Computed values

monoclinic CoAgInSb (P2/m) by PBEsol+DMFT -> electronic specific-heat coefficient γ 8.988 mJ/(mol K²)
Pd2Ni2Zn3 (R-3m), (001) surface, 12.0 Å film by PBEsol+DMFT -> electronic specific-heat coefficient γ 12.397 mJ/(mol K²)
tetragonal Co4Rh (I4/m), (001)-plane biaxial strain: +1% by PBEsol+DMFT -> electronic specific-heat coefficient γ 66.80 mJ/(mol K²)
orthorhombic BaCaMo4O8 (Amm2) by PBEsol+DMFT -> electronic specific-heat coefficient γ 16.76 mJ/(mol K²)
hexagonal ZrWCrC (P-6m2) by PBEsol+DMFT -> electronic specific-heat coefficient γ 12.676 mJ/(mol K²)
cubic HfZrCo4 (F-43m) by PBEsol+DMFT -> electronic specific-heat coefficient γ 27.612 mJ/(mol K²)
orthorhombic LaYCo2 (Amm2), (010) facet, slab thickness = 6.0 Å by PBEsol+DMFT -> electronic specific-heat coefficient γ 15.448 mJ/(mol K²)
orthorhombic Pd3Au3In2 (Pmmm), -1.5% axial strain in the [001] direction by PBEsol+DMFT -> electronic specific-heat coefficient γ 5.944 mJ/(mol K²)
orthorhombic V2MoS8 (Cmm2), 1 GPa by PBEsol+DMFT -> electronic specific-heat coefficient γ 12.35 mJ/(mol K²)
ZrTi2C3 (I4/mmm), (110) surface, 4.4 Å film by PBEsol+DMFT -> electronic specific-heat coefficient γ 3.210 mJ/(mol K²)
Co5B2 (C2/c) by PBEsol+DMFT -> electronic specific-heat coefficient γ 58.331 mJ/(mol K²)
cubic Cr3In (Pm-3n) by PBEsol+DMFT -> electronic specific-heat coefficient γ 12.016 mJ/(mol K²)
rhombohedral Ni3PtCu (R3m), 2.5 GPa by PBEsol+DMFT -> electronic specific-heat coefficient γ 62.80 mJ/(mol K²)
cubic MgScNiCu (F-43m) by PBEsol+DMFT -> electronic specific-heat coefficient γ 6.972 mJ/(mol K²)
LaSmRh4Si4 (Cmmm) by PBEsol+DMFT -> electronic specific-heat coefficient γ 13.43 mJ/(mol K²)
3R-NbS2 by PBEsol+DMFT -> electronic specific-heat coefficient γ 7.476 mJ/(mol K²) [expt.: NbS2 (phase not stated): Sommerfeld coefficient = 10.71 mJ/(mol K²)]
tetragonal Hf8Ru3Pd (P4/mmm) by PBEsol+DMFT -> electronic specific-heat coefficient γ 28.79 mJ/(mol K²)
NiAs-type NbS (P63/mmc) by PBEsol+DMFT -> electronic specific-heat coefficient γ 3.654 mJ/(mol K²)
Sc3CoCu2 (Cmmm), (010) surface, 20.2 Å film by PBEsol+DMFT -> electronic specific-heat coefficient γ 11.712 mJ/(mol K²)
CrCo2 (Cm), at 4 GPa by PBEsol+DMFT -> electronic specific-heat coefficient γ 14.523 mJ/(mol K²)
trigonal Ta2Nb2VN5 (P3m1) by PBEsol+DMFT -> electronic specific-heat coefficient γ 1.46 mJ/(mol K²)
tetragonal TiMoCo6 (P4/mmm) by PBEsol+DMFT -> electronic specific-heat coefficient γ 22.856 mJ/(mol K²)
TiRuNiAl (F-43m) by PBEsol+DMFT -> electronic specific-heat coefficient γ 8.848 mJ/(mol K²)
tetragonal FeIr8 (I4/mmm) by PBEsol+DMFT -> electronic specific-heat coefficient γ 27.729 mJ/(mol K²)
tetragonal Rh4AuSn3 (P4/mmm) by PBEsol+DMFT -> electronic specific-heat coefficient γ 8.144 mJ/(mol K²)
LaFe4Al8 (I4/mmm), at 5 GPa by PBEsol+DMFT -> electronic specific-heat coefficient γ 115.82 mJ/(mol K²)
cubic Re2CoGa (F-43m) by PBEsol+DMFT -> electronic specific-heat coefficient γ 34.836 mJ/(mol K²)
tetragonal Ba2CuNi3P8 (P-4m2) by PBEsol+DMFT -> electronic specific-heat coefficient γ 15.71 mJ/(mol K²)
rhombohedral LiNiTe2 (R-3m) by PBEsol+DMFT -> electronic specific-heat coefficient γ 8.948 mJ/(mol K²)
tetragonal TiMoN (P4/nmm) by PBEsol+DMFT -> electronic specific-heat coefficient γ 3.936 mJ/(mol K²)
tetragonal Hf5Mn4Cu (P4/mmm), +2.4% axial strain in the [110] direction by PBEsol+DMFT -> electronic specific-heat coefficient γ 41.90 mJ/(mol K²)
tetragonal Al2WMo (P4mm) by PBEsol+DMFT -> electronic specific-heat coefficient γ 4.180 mJ/(mol K²)